Simulation summary

| Formula | Symmetry | Functional | Result |
|---|---|---|---|
| AgBaGe | P6₃/mmc | DFT-r2SCAN | crystal density 6.09 g cm⁻³; E_coh per atom 3.38 eV/atom; DOS at the Fermi level 0.876 per eV per atom |
| NaOsAsO6 | P312 | DFT-r2SCAN | maximum magnetic moment on an individual atom 0.75 Bohr magnetons; magnetization 0.00 T |